DFT results

TcCl3 in C2/m by r2SCAN+rVV10 => net magnetic moment 0.00 μB per formula unit